(11-20) rhombohedral HfBaAs2 surface (R-3m, No. 166), thickness t = 10.0 Å by HISS+SOC (remark: doubtful: it includes the strain energy of another functional's geometry) => surface energy 0.86 J m⁻²
(111) tetragonal Ni5TiSc4 surface (P4/mmm, No. 123), NSP calculation by DFT-r2SCAN => surface energy 1.56 J m⁻²
ZrSnO4 (P2/c), (110) surface by DFT-r2SCAN => surface energy 1.42 J m⁻²
(10-11) rhombohedral ordered Sn0.5Ge0.5Te surface (R-3m, No. 166), outermost layer a half-occupied layer of Sn, subsurface Te by r2SCAN+rVV10 => surface energy 0.39 J m⁻²